DFT results

LaIn(AsO4)2 in No. 82
functional: r2SCAN meta-GGA
F_vib including zero-point energy at 50 K: 70 meV atom⁻¹
F_vib including zero-point energy at 100 K: 69 meV atom⁻¹
F_vib including zero-point energy at 200 K: 59 meV atom⁻¹
F_vib including zero-point energy at 298 K: 42 meV atom⁻¹
F_vib including zero-point energy at 600 K: -45 meV atom⁻¹
F_vib including zero-point energy at 1000 K: -215 meV atom⁻¹

Na2Sb4O7 in No. 15
functional: r2SCAN meta-GGA
hull distance: 0.0 meV atom⁻¹
E_coh: 4.05 eV/atom
density ρ: 4.49 g/cc
heat of formation with spin-orbit effects included: -1.559 eV/atom
experiment: density = 4.58 g/cm³

Ho(CH3ON)2(HCO2)3 in No. 5
functional: r2SCAN meta-GGA
Raman shift Δν̃ of the most intense peak: 75 cm^-1
percent of the area under the Raman spectrum due to the strongest band: 8
scattering efficiency of the strongest Raman line: 52 ×10⁻⁹ per cm per sr
total Raman scattering efficiency: 630 ×10⁻⁹ per cm per sr
mean optical dielectric constant: 2.56

ZnGa2Se3S in No. 1
functional: r2SCAN meta-GGA
average electron effective mass: 0.20 mₑ

Ga5Al3As8 in No. 156
functional: PET-OMat-S (machine-learned potential)
volume per atom: 24 Å³/atom

chalcopyrite copper gallium diselenide in No. 122
functional: r²SCAN with independent particles and HSE06's gap, where absorption reaches 1 per μm
E(α = 1 μm⁻¹): 1.44 eV

Co2NiIr2Al5 in No. 1, ordered, space group P1
functional: HSE06 hybrid DFT
remark: doubtful: it includes the strain energy of another functional's geometry
ΔHf: -0.8 eV/atom

SmTiGe in No. 129
functional: r2SCAN meta-GGA
shortest Ti–Ge bond length: 2.74 Å
shortest Sm–Ge bond length: 3.04 Å